Task: estimate the r2SCAN+rVV10 result for BiCsO$_4$Rb$_2$ (No. 31).
Answer: frequency of the strongest Raman line 641 cm⁻¹, scattering efficiency of the strongest Raman line above 50 cm⁻¹ 187.6 10⁻⁹ per cm and steradian, scattering efficiency of all the Raman lines above 50 cm⁻¹, longitudinal ones aside 827.8 10⁻⁹ per cm and steradian, share of the strongest Raman line in the area of all above 50 cm⁻¹, longitudinal ones aside 23 % and highest vibration at Γ, without the longitudinal shift 642 cm⁻¹